Calculated properties

Cu3Au-type PtCu3 was studied in LDA+SOC, where its unit cell volume equals 47.72 Å³ and its number of formula units Z equals 1.
Within r2SCAN, cubic intermetallic Y12Cu6Al [Im-3] is found to have a conventional cell volume of 957.6 Å³ and a number of formula units Z of 2.
orthorhombic SnSi2O6 [C222] was studied in SevenNet-l3i5 (machine-learned potential), where its cell volume (Z = 2) equals 297.9 Å³.
Within r2SCAN, orthorhombic intermetallic SrMg4 [Fmmm] is found to have a cell volume V (Z = 4) of 597.2 Å³.
Within optPBE-vdW, trigonal intermetallic Ag5Cu [P-3m1] is found to have a unit cell volume of 102.8 Å³ and a number of atoms in the cell of 6.
Within PBEsol, orthorhombic rubidium potassium sulfide (RbKS3) [Cmc2_1] is found to have a unit cell volume of 550.9 Å³ and a number of formula units Z of 4.
Within LDA, ZrTiAs [I4/mmm] is found to have a unit cell volume of 201.4 Å³ and a number of atoms in the cell of 12.
Within PBE+D3(BJ), orthorhombic Ge2N2O [Imm2] is found to have a cell volume V (10 atoms) of 138.7 Å³ and a volume per atom of 13.87 Å³.